Computed values

compound	space group	functional	result
PdZrSb	Pnma, No. 62	HSE06	volume of the unit cell (12 atoms) 233.9 Å³
Ba3Au2	R-3m	r2SCAN+rVV10	volume of the unit cell (hexagonal axes, 15 atoms) 646.2 Å³